Computed values

Q: What does r2SCAN+rVV10 give for ordered In2Se2.5S0.5 (space group #12)?
A: The interband onset is 0.54 eV, the sunlight absorbed by an opaque piece is 68 %, the daylight through a 10 nm film is 55 %, the width of hyperbolic range is 0.00 eV and the mean interband ε2 from 800 to 2500 nm is 2.3.

Q: What does r2SCAN+rVV10 give for Sr2GaSnN (space group #11)?
A: The interband onset is 0.97 eV, the sunlight absorbed by an opaque piece is 61 %, the daylight through a 10 nm film is 37 %, the width of hyperbolic range is 0.00 eV and the mean interband ε2 from 800 to 2500 nm is 5.8.

Task: estimate the r²SCAN result for Ru2ZnGa2 (space group #127).
Answer: interband onset 0.41 eV, sunlight absorbed by an opaque piece 47 %, daylight through a 10 nm film 30 %, width of hyperbolic range 0.00 eV and mean interband ε2 from 800 to 2500 nm 32

Task: estimate the r²SCAN result for CaAu2P4 (space group #70).
Answer: interband onset 0.65 eV, sunlight absorbed by an opaque piece 64 %, daylight through a 10 nm film 36 %, width of hyperbolic range 0.00 eV and mean interband ε2 from 800 to 2500 nm 1.5